Computed values

r2SCAN predicts that La2Ga in Pnma has a resistivity times mean free path along worst axis of 51.3 ×10⁻¹⁶ Ω m².
r2SCAN predicts that Ga4CuBa2Ge3 in P-4m2 has a resistivity times mean free path along worst axis of 97.2 ×10⁻¹⁶ Ω m².
r2SCAN gives In4Pd3Ru in P4/mmm a resistivity times mean free path along worst axis of 23.8 ×10⁻¹⁶ Ω m².
r2SCAN predicts that GaIr2YSi in P4/nmm has a resistivity times mean free path along worst axis of 16.6 ×10⁻¹⁶ Ω m².
r2SCAN gives NaCsN4 in I41/amd a resistivity times mean free path along worst axis of 131 ×10⁻¹⁶ Ω m² and a spin polarisation of current of -7 %.
r2SCAN predicts that Y6GeAs3S2 in C2/m has a resistivity times mean free path along worst axis of 47.2 ×10⁻¹⁶ Ω m².
r2SCAN gives Ag4Mg2Ca3 in C2/m a resistivity times mean free path along worst axis of 22.9 ×10⁻¹⁶ Ω m².
r2SCAN gives Zn3RhCa4 in Pmm2 a resistivity times mean free path along worst axis of 31.3 ×10⁻¹⁶ Ω m².